Computed values

DFT-PBE run on Al4Gd3Eu in I4/mmm, No. 139 finished: ΔHf = -0.36 eV atom⁻¹
DFT-r2SCAN run on Tl3Sc5 in P63/mcm, No. 193 finished: ΔHf = -0.37 eV atom⁻¹
r²SCAN+rVV10 run on ZrBa2S4 in I4/mmm, No. 139 finished: ΔHf = -2.25 eV atom⁻¹
PET-MAD-S 1.6 (machine-learned potential) run on B1 hafnium(IV) carbide finished: ΔHf = -1.12 eV atom⁻¹ [experimental value: formation enthalpy = -209.7 kJ/mol (fcc)]
DFT-r2SCAN run on Ca2Pd2Al in C2/c finished: ΔHf = -0.79 eV atom⁻¹
DFT-r2SCAN run on InMgSc in P-62m, No. 189 finished: ΔHf = -0.37 eV atom⁻¹
r²SCAN+rVV10 run on BiRbO3 in Cmcm, No. 63 finished: ΔHf = -1.30 eV atom⁻¹
DFT-r2SCAN run on Sn2RuHf6 in P-62m, No. 189 finished: ΔHf = -0.43 eV atom⁻¹
DFT-PBE run on distrontium cerium oxide in I4/mmm, No. 139 finished: ΔHf = -2.91 eV atom⁻¹
DFT (LDA) run on Ba3K in Fm-3m, No. 225 finished: ΔHf = 0.13 eV atom⁻¹
DFT-PBE run on RhAsO in Pmn21, No. 31 finished: ΔHf = -0.77 eV atom⁻¹
DFT-r2SCAN run on CdLiBS3 in Cc, No. 9 finished: ΔHf = -0.84 eV atom⁻¹